With DFT-r2SCAN, we obtain for RuNiBiBaO6 [R3, #146] a cell volume (hexagonal axes, 30 atoms) of 385.8 Å³ and a volume per atom of 12.86 Å³. With DFT-HSE06, we obtain for SnS2 [I-42d] a cell volume (12 atoms) of 356.1 Å³.